Calculations on thenardite (Na$_2$SO$_4$) (space group Fddd) with MACE-MPA-0 (machine-learned potential) yield a unit cell volume (56 atoms) of 745.6 Å³.
Calculations on TiPtS$_2$Se$_2$ (space group P-3m1) with BEEF-vdW yield a unit cell volume of 139.3 Å³, a number of atoms in the cell of 6 and a volume per atom of 23.22 Å³.
Calculations on In3N2Sb (space group P31m) with PET-OMAD-S (machine-learned potential) yield a unit cell volume of 247.6 Å³ and a number of atoms in the cell of 12.
With r2SCAN meta-GGA, we obtain for Cd$_3$BeSeTe$_3$ (space group Pmm2) a unit cell volume (Z = 1) of 241.2 Å³.